Computed values

At the r2SCAN with HSE06 band edges level, ScSi on Si(001), with segregated Te (remark: this method failed its lab check) shows a φ_Bn of 0.27 eV and a φ_Bp of 0.85 eV.
According to r²SCAN, Pd/GaAs junction, Pd(001) on GaAs(001), with Al_Ga at the interface (1.56×10¹⁴ atoms/cm²) (remark: an idealized interface; this method failed its lab check on Si and Ge) has a Φ_Bn of 0.54 eV and a Schottky barrier height for holes of 0.42 eV.
At the r2SCAN+rVV10 with HSE06 band edges level, Fd-3m YPt2(100) deposited on Ibam SiSe2(010) (remark: this method failed a lab check: a barrier's change between two metals on one substrate) shows a φ_Bn of 0.830 eV and a φ_Bp of 1.83 eV.
According to r2SCAN+rVV10 with HSE06 band edges, Fe(110) bonded to AlF3(01−12) (rhombohedral trifluoride structure) has a φ_Bn of 2.54 eV.
At the r2SCAN+rVV10 with HSE06 band edges level, P63/mmc C(0001) deposited on Pnnm FeP2(010) (remark: this method failed a lab check: a barrier's change between two metals on one substrate) shows a φ_Bn of 0.38 eV and a φ_Bp of 1.23 eV.
At the r2SCAN with HSE06 band edges level, a LaSi contact to Ge(001) shows a φ_Bn of 0.39 eV and a φ_Bp of 0.27 eV.
At the r2SCAN with HSE06 band edges level, a W2B contact to H-terminated diamond(110) (remark: this method failed its lab check) shows a φ_Bn of 4.85 eV and a φ_Bp of 0.44 eV.
According to r2SCAN+rVV10 with HSE06 band edges, R-3m PtCoO2(11-20) on I4/mmm Na4OI2(001) (remark: this method failed a lab check: a barrier's change between two metals on one substrate) has a φ_Bn of 2.21 eV and a φ_Bp of 1.52 eV.
At the r2SCAN+rVV10 with HSE06 band edges level, Immm Nb3B4(001) deposited on P21 HfZrO4(001) [ferroelectric hafnia (100)] (remark: this method failed a lab check: a barrier's change between two metals on one substrate) shows a φ_Bn of 1.64 eV and a φ_Bp of 4.08 eV.
According to r2SCAN with HSE06 band edges, a NbB2 contact to c-BN(001) (remark: this method failed its lab check) has a φ_Bn of 2.78 eV and a φ_Bp of 3.00 eV.
At the r2SCAN with HSE06 band edges level, a LaGa2 contact to InAlP2(110) (remark: this method failed its lab check) shows a φ_Bn of 0.95 eV and a φ_Bp of 1.29 eV.
At the r2SCAN+rVV10 with HSE06 band edges level, Zr(0001) bonded to Sc2O3(110) (bixbyite structure) shows a φ_Bn of 1.13 eV.
According to r2SCAN+rVV10 with HSE06 band edges, Pm-3m HoTl(100) on I-42m Cu2CdSiTe4(001) (remark: this method failed a lab check: a barrier's change between two metals on one substrate; 4f levels left out) has a φ_Bn of 0.75 eV and a φ_Bp of 0.39 eV.
At the r2SCAN+rVV10 with HSE06 band edges level, R-3m PtCoO2(0001) deposited on Amm2 BaTiO3(100), fit 2 (remark: this method failed a lab check: a barrier's change between two metals on one substrate) shows a φ_Bn of 0.173 eV and a φ_Bp of 3.34 eV.
According to r2SCAN+rVV10 with HSE06 band edges, I4/mcm CuAl2(110) deposited on I4/mmm Ba2SnO4(001) (remark: this method failed a lab check: a barrier's change between two metals on one substrate) has a φ_Bn of 0.66 eV and a φ_Bp of 3.77 eV.
According to r2SCAN+rVV10 with HSE06 band edges, 1L WSe2 on a RhTe2 electrode (remark: this method failed a lab check: a barrier's change between two contacts, against spectra) has a φ_Bn of 1.26 eV and a φ_Bp of 0.489 eV.